Simulation summary

Eu3Gd(PO4)4 in Cm, 151Eu Mössbauer spectrum; r2SCAN; site-averaged isomer shift δ_IS (rel. to EuF₃) 1.1 mm/s